Computed values

Calculations on InBNSb in P3m1 with r2SCAN+rVV10 yield a conventional cell volume (Z = 3) of 210.1 Å³.
Calculations on the calcium lanthanum telluride CaLa2Te3 in P-3m1 with r2SCAN+rVV10 yield a conventional cell volume (Z = 1) of 199.0 Å³.
With r2SCAN, we obtain for Na2V2O3S3 in R3m a conventional cell volume (hexagonal axes, 30 atoms) of 438.5 Å³.
Calculations on the titanium gallium aluminum nitride Ti4GaAlN2 in P-6m2 with HSE06 yield a conventional cell volume of 102.6 Å³ and a number of formula units Z of 1.
Calculations on FeCr2O8 in C2/m with r2SCAN+U yield a conventional cell volume (Z = 2) of 297.0 Å³.
Calculations on the cesium magnesium cadmium phosphide CsMg2Cd2P3 in P4mm with PET-OMat-S (machine-learned potential) yield a conventional cell volume (8 atoms) of 209.5 Å³ and a volume per atom of 26.18 Å³.
Calculations on the aluminum boride AlB2 in P6/mmm with r2SCAN yield a conventional cell volume (3 atoms) of 25.35 Å³ and a volume per atom of 8.451 Å³.
With PBEsol, we obtain for the indium aluminum arsenide In3AlAs4 in Amm2 a conventional cell volume of 427.6 Å³, a number of formula units Z of 2 and a volume per atom of 26.73 Å³.
Calculations on paraelectric SbSI in Pnma with OFR2 yield a conventional cell volume (12 atoms) of 358.2 Å³.
With optB86b-vdW, we obtain for UAsTe in P4/nmm a conventional cell volume (6 atoms) of 148.5 Å³.
With r2SCAN+rVV10, we obtain for the zinc beryllium selenide ZnBe2Se3 in I-4m2 a conventional cell volume (156 atoms) of 2930 Å³ and a volume per atom of 18.78 Å³.
With LDA, we obtain for the zirconium aluminum germanide Zr2AlGe in Amm2 a conventional cell volume (Z = 2) of 146.6 Å³ and a volume per atom of 18.32 Å³.